Computed values

1. monoclinic BaSrGeAs2 [P21], +1.5% biaxial strain parallel to (001), zero out-of-plane strain: r2SCAN meta-GGA average nearest-neighbor distance 2.732 angstrom, min. Ba–1NN distance 3.272 angstrom, longest Ba–X distance (X = first-shell neighbor) 3.846 angstrom
2. trigonal BaIrSiO6 [P312], applied [0001]–[11-20] shear of +6.75%: r2SCAN meta-GGA average nearest-neighbor distance 1.899 angstrom, min. Ba–1NN distance 2.607 angstrom, longest Ba–X distance (X = first-shell neighbor) 2.800 angstrom
3. (10-10)-oriented hexagonal AuGa surface [P63/mmc], thickness t = 10.0 Å: r2SCAN meta-GGA average nearest-neighbor distance 2.605 angstrom, vertical distance between the film's topmost and bottommost nuclei 8.377 angstrom, minimum interatomic distance 2.575 angstrom
4. tetragonal Y2LiSb4 [P-4m2], using the Y2ZnSb4 cell parameters: r2SCAN meta-GGA average nearest-neighbor distance 2.896 angstrom, average distance from the Li site to its 4 nearest neighbors 2.620 angstrom
5. CrCo [Pm-3m], on the lattice of CrAl: DFT (PBEsol) average nearest-neighbor distance 2.612 angstrom, average distance from the Co site to its 8 nearest neighbors 2.612 angstrom
6. hexagonal HfCuIn [P-62m], +1.5% biaxial strain parallel to (0001), zero out-of-plane strain: r2SCAN meta-GGA average nearest-neighbor distance 2.711 angstrom, min. Hf–1NN distance 2.890 angstrom, longest Hf–X distance (X = first-shell neighbor) 3.589 angstrom
7. monoclinic YNbS4 [P2/c], using the LaNbS4 cell parameters: HSE06 hybrid DFT average nearest-neighbor distance 2.478 angstrom, average distance from the Y site to its 8 nearest neighbors 2.936 angstrom
8. trigonal CdMgSe2 [P3m1], applied [11-20]–[1-100] shear of +2.4%: r2SCAN meta-GGA average nearest-neighbor distance 2.598 angstrom, min. Mg–1NN distance 2.574 angstrom, longest Mg–X distance (X = first-shell neighbor) 2.597 angstrom
9. Al5N3PAs [Imm2], +1% biaxial strain in the (010) plane, other dimensions held: r2SCAN meta-GGA average nearest-neighbor distance 2.077 angstrom, min. As–1NN distance 2.356 angstrom, longest As–X distance (X = first-shell neighbor) 2.364 angstrom